We ran a dielectric-dependent hybrid + SOC on the junction between β-Al0.5In0.25Ga1.25O3 and β-(Al0.625Ga0.375)2O3 grown on β-Ga2O3(010) and found that its conduction band offset (second layer relative to the first layer) is 1.043 eV, its calculated Eg(first layer) is 5.172 eV and its calculated Eg(second layer) is 6.367 eV. We ran HSE06 + SOC on the junction between In0.5Al0.5As0.75Sb0.25 and InGaAs (In fraction 0.8125) grown on InP(110) and found that its conduction band offset (second layer relative to the first layer) is -0.677 eV, its valence band offset (first layer relative to the second layer) is -0.001 eV, its calculated Eg(first layer) is 1.139 eV and its calculated Eg(second layer) is 0.460 eV. When the junction between Hg0.4375Zn0.1875Cd0.375S and Ge grown on Ge(110) is calculated with HSE06 + SOC (remark: this method failed a lab check: barrier for electrons), the conduction band offset (second layer relative to the first layer) is 0.750 eV. We ran a dielectric-dependent hybrid + SOC on the junction between Ba0.5Sr0.5ZrO3 and Ba0.5Sr0.5HfO3 grown on Ba0.5Sr0.5ZrO3(001) (remark: this method failed a lab check: barrier for electrons) and found that its conduction band offset (second layer relative to the first layer) is 0.458 eV. When the junction between In0.25Al0.1875Ga0.5625N and InGaN (In fraction 0.125) grown on GaN(0001) is calculated with HSE06 + SOC, the conduction band offset (second layer relative to the first layer) is 0.111 eV, the calculated Eg(first layer) is 2.68 eV and the calculated Eg(second layer) is 2.75 eV. We ran a dielectric-dependent hybrid + SOC on β-AlGaO3/β-Al1.5In0.5O3 on β-Al1.5In0.5O3(010) and found that its conduction band offset (second layer relative to the first layer) is -0.284 eV, its calculated Eg(first layer) is 6.144 eV and its calculated Eg(second layer) is 6.116 eV.